Calculations on CaNi3Ge2 [P63/mmc] with r²SCAN yield an unscreened plasma energy of the conduction electrons of 5.11 eV, a minimum principal-axis bare plasma energy ħω_p,min of 1.84 eV, a lowest plasmon energy ħω_pl of 15.20 eV, a plasmonic FOM (−Re ε/Im ε) at 633 nm of 0.28, an absorptance averaged over the solar spectrum in the opaque limit of 41 % and a light transmittance τv of a 10 nm layer of 40 %. Calculations on Ti₂CrAg [P4/mmm] with r²SCAN yield a reflectance dip wavelength of 420 nm and a dip reflectance of 51 %. Calculations on the Mössbauer signal from 119Sn nuclei in Bi₂Sn₄Se₇ [C2/m] with r2SCAN+rVV10 yield a mean isomer shift δ with respect to CaSnO₃ or SnO₂ of 3.58 mm/s. With r2SCAN+rVV10, we obtain for ZnH₂Cl₂ [P4₂/mmc] (remark: At 298 K the displacement of H is too large for harmonic theory to hold) a square root of the per-axis mean-square displacement (MSD) of Zn at 0 K of 0.056 Å, a square root of the per-axis mean-square displacement (MSD) of H at 0 K of 0.259 Å and a square root of the per-axis mean-square displacement (MSD) of Cl at 0 K of 0.065 Å. Calculations on La₂ScIr₃Ge₄ [P-4m2] with r²SCAN yield a density of states at the Fermi level of 0.57 per eV per atom. Calculations on a tetragonal ZnSnP₂(110)/tetragonal ZnGeAs₂(110) stack with r2SCAN+rVV10 (remark: not checked against measurements) yield a hole barrier from ZnSnP₂ into ZnGeAs₂ of -0.36 eV and an electron barrier from ZnGeAs₂ into ZnSnP₂ of 0.34 eV. With PBEsol, we obtain for Co2Ge2Si [P-3m1] a minimum optical phonon frequency ω_min at the Γ point (imaginary modes negative) of 148.3 1/cm, a phonon-limited basal-plane resistivity at 300 K of 44.32 uOhm cm, a phonon resistivity ρph parallel to c at T = 300 K of 46.72 uOhm cm, an electron-phonon coupling strength λ of 0.379 and a 300 K electron mean free path of 4.963 nm. Calculations on molybdenum mononitride (MoN) [P6₃/mmc] (-2.4% (11-20) biaxial strain) with r²SCAN yield a strain along the (11-20) plane normal of 1.809 %. Calculations on Ca2CuUS5 [Cmc21] with r²SCAN yield a hole effective mass along the c axis of 1.1 mₑ, an effective mass of holes in the a direction of 1.3 mₑ and an effective hole mass parallel to b of 19 mₑ. Calculations on Pca21 ZrO2(100) on Fm-3m Cu(100) with r2SCAN+rVV10 (remark: an idealized interface; this method failed its lab check) yield an inverse interfacial capacitance density in the static limit of 0.8 m²/F and a relaxed-ion equivalent oxide thickness change ΔEOT of 0.3 Å. With r²SCAN, we obtain for hexagonal La2O3 [P-3m1] a gravimetric heat capacity (T = 300 K) of 0.340 J g⁻¹ K⁻¹. With r²SCAN, we obtain for Mg₂ZrTaN₄ [P2/m] a single-crystal elastic constant C44 of 118 GPa, a single-crystal elastic constant C55 of 115 GPa, a single-crystal elastic constant C66 of 184 GPa, a single-crystal elastic constant C15 of 18.7 GPa, a single-crystal elastic constant C25 of -14.3 GPa and a single-crystal elastic constant C35 of -1.7 GPa. With r2SCAN+rVV10, we obtain for S [C2] a hull distance of 6 meV/atom, a cohesive energy per atom of 3.07 eV atom⁻¹ and a density ρ of 2.12 g/cm3. Experiment gives S (Fddd) a cohesive energy of 277 kJ/mol (sublimation enthalpy to atoms at 298 K) and a density of 2 g/cm³ (293 K). Calculations on ScMo₅ [P4/mmm] with PBEsol+DMFT yield a largest long-lived d-shell local moment in the paramagnetic state of 0.140 μB, an instantaneous d-shell moment (maximum over sites) of 1.784 μB and a quasiparticle mass enhancement of 1.098. With HSE06, we obtain for C16H32Co3N6O16S2 [P-1] a calculated Eg^dir of 3.93 eV. Calculations on MAX-phase Ti₂GeC with vdW-DF2 yield a V/N of 14.3 Å³ per atom. Calculations on In on the Sn site in Al₄SnO₇ [Pmn2₁] with r2SCAN with HSE06 band edges yield an unpaired-spin count for q = +1 of 0.00, an unpaired-spin count for q = 0 of 1 and an unpaired-spin count for q = -1 of 0.00. With HSE06, we obtain for SrLaRhO₄ [I4mm] an electronic dielectric constant of 5.17, a n of 2.27, a linear birefringence of 0.002, a sub-bandgap reflectance of 0.151 and a high-frequency polarizability α∞ of 13.5 Å³ per formula unit. Calculations on V₂Mn₄Al₃ [P-3m1] with r²SCAN yield a shear modulus of 65.0 GPa, a Young's modulus E of 161 GPa, a lateral contraction ratio ν of 0.24, a density ρ of 5.32 g/cm3, a bulk modulus (K) of 103 GPa and a universal anisotropy of 3.4. Calculations on Bi₆ZrO₈(PO₄)₂ [C2] with r²SCAN yield a largest electro-optic tensor element rij of 3.78 pm/V, a maximum electro-optic figure of merit n³r of 40.1 pm/V and a highest n³r normalized by the relative permittivity in the field direction of 1.25 pm/V. With r2SCAN+rVV10 shifted to the HSE06 gap, we obtain for KPb₂LaCl₈ [Pmmm] an index of refraction along a at a wavelength of 589 nm of 1.98, an index of refraction along b at a wavelength of 589 nm of 2.00 and a real part of the refractive index for E ∥ c at 589 nm of 1.99. With r2SCAN+rVV10 shifted to the HSE06 gap, we obtain for CsScUS₅ [Cmcm] a calculated absorption threshold measured from the band-gap energy of 0.14 eV, a direct absorption onset at α = 10 μm⁻¹ of 2.72 eV, an α_direct at λ = 589 nm of 0.00 per μm and a maximum theoretical PV efficiency for a 0.5-micrometer-thick absorber (direct absorption only) of 11.9 %. With the Bethe-Salpeter equation for an X-ray absorption spectrum (on r2SCAN's bands), we obtain for TlPbPS₄ [Pnma] a σ_abs at the first S K-edge XAS peak (BSE) of 0.27 Mb. With r²SCAN, we obtain for Y₂Co₃IrP₄ [P-4m2] a ΔEf of -1.03 eV atom⁻¹.